r²SCAN predicts that thoreaulite (SnTa2O6) has a total magnetic moment of 0.00 μB per formula unit.
r²SCAN gives NiIrBe3 (space group #107) a total magnetic moment of 0.00 μB per formula unit.